{"compound": "Ga2TeS2", "space_group": "I41md", "method": "rev-vdW-DF2", "unit cell volume (20 atoms) [Å³]": 514.6, "volume per atom [Å³]": 25.73}
{"compound": "BaIrAsO6", "space_group": "P312", "method": "HISS", "unit cell volume [Å³]": 127.2, "number of atoms in the cell": 9}
{"compound": "Gd2AuBi4", "space_group": "P-4m2", "method": "DFT (PBEsol)", "unit cell volume [Å³]": 196.3, "number of atoms in the cell": 7}
{"compound": "LaCoAsH", "space_group": "P4/nmm", "method": "r2SCAN meta-GGA", "unit cell volume (Z = 2) [Å³]": 129.0}
{"compound": "rutile-type chromium dioxide", "method": "revTPSS", "unit cell volume (6 atoms) [Å³]": 56.94}
{"compound": "In(NO2)Cl2", "space_group": "Cmcm", "method": "rev-vdW-DF2", "unit cell volume [Å³]": 509.0, "number of atoms in the cell": 24}
{"compound": "ordered BiSbSe1.5TeS0.5", "space_group": "Cm", "method": "SevenNet-l3i5+D3(BJ) (machine-learned potential)", "unit cell volume (20 atoms) [Å³]": 565.1}
{"compound": "KLaP2S6", "space_group": "P21/c", "method": "r²SCAN+rVV10", "unit cell volume [Å³]": 960.4, "number of formula units Z": 4}
{"compound": "ordered Ga0.75Al0.25P", "space_group": "I-42m", "method": "r²SCAN+rVV10", "unit cell volume [Å³]": 322.9, "number of atoms in the cell": 16}
{"compound": "Ti2VMoSe8", "space_group": "Pmm2", "method": "rev-vdW-DF2", "unit cell volume [Å³]": 251.8, "number of atoms in the cell": 12}
{"compound": "GeBiSe3", "space_group": "P-31m", "method": "rVV10", "unit cell volume (10 atoms) [Å³]": 287.7, "volume per atom [Å³]": 28.77}
{"compound": "MnSeAt", "space_group": "Pmmn", "method": "r²SCAN+rVV10", "unit cell volume (6 atoms) [Å³]": 174.6}
{"compound": "Rb2CaMgAs2", "space_group": "P-4m2", "method": "HSE06 hybrid DFT", "unit cell volume [Å³]": 191.0, "number of atoms in the cell": 6, "volume per atom [Å³]": 31.84}
{"compound": "Ti2MoN3", "space_group": "P-3m1", "method": "DFT (PBE)", "unit cell volume [Å³]": 58.44, "number of formula units Z": 1, "volume per atom [Å³]": 9.740}
{"compound": "WC-type hafnium monosulfide", "space_group": "P-6m2", "method": "DFT (PBEsol)", "unit cell volume [Å³]": 33.17, "number of formula units Z": 1}
{"compound": "CaZr4O8", "space_group": "R-3m", "method": "SevenNet-0 (machine-learned potential)", "unit cell volume (hexagonal axes, Z = 3) [Å³]": 608.3, "volume per atom [Å³]": 15.60}
{"compound": "Zr4SiGe3", "space_group": "Pm", "method": "r2SCAN meta-GGA", "unit cell volume [Å³]": 148.0, "number of formula units Z": 1}
{"compound": "ordered Ca0.5Sr0.5TiO3", "space_group": "P4mm", "method": "rigid-ion Morse (force field)", "remark": "doubtful", "unit cell volume [Å³]": 117.3, "number of atoms in the cell": 10}
{"compound": "Ti4Nb3Al9", "space_group": "P4/mmm", "method": "r2SCAN meta-GGA", "unit cell volume [Å³]": 259.0, "number of atoms in the cell": 16, "volume per atom [Å³]": 16.19}
{"compound": "NbAl2", "space_group": "P6/mmm", "method": "vdW-DF3-opt2", "unit cell volume [Å³]": 48.55, "number of formula units Z": 1}
{"compound": "PuMn2", "space_group": "Fd-3m", "method": "MACE-MPA-0 (machine-learned potential)", "unit cell volume (Z = 8) [Å³]": 392.4, "volume per atom [Å³]": 16.35}
{"compound": "SrAuO2I", "space_group": "Cmcm", "method": "HSE06 hybrid DFT", "unit cell volume (20 atoms) [Å³]": 464.2}
{"compound": "Li2CuI3", "space_group": "Cmc21", "method": "r²SCAN+rVV10", "unit cell volume [Å³]": 723.4, "number of atoms in the cell": 24}
{"compound": "CaAgZn4", "space_group": "F-43m", "method": "r2SCAN meta-GGA", "unit cell volume [Å³]": 408.0, "number of formula units Z": 4}